- monoclinic Y6As5S (space group C2/m, monoclinic): anisotropic Eliashberg theory in r2SCAN superconducting temperature by anisotropic Eliashberg theory in r2SCAN 0.0 K
- NaCl-type zirconium monoarsenide: anisotropic Eliashberg theory in r2SCAN superconducting temperature by anisotropic Eliashberg theory in r2SCAN 7.9 K
- tetragonal TaSiAs (space group P4/nmm, tetragonal): anisotropic Eliashberg theory in r2SCAN superconducting temperature by anisotropic Eliashberg theory in r2SCAN 0.0 K